DFT results

triclinic Cs₈Zr₄Ti₁₀TaSiAsO₃₅ (P1, triclinic)
functional: r²SCAN
mean atomic volume: 17.9 Å^3/atom

orthorhombic Ba₄B₁₁O₂₀F (Cmc2₁, orthorhombic)
functional: r²SCAN
refractive index for polarisation parallel to the a-axis: 1.634
index of refraction for b-polarized light: 1.645
n (E ∥ c): 1.631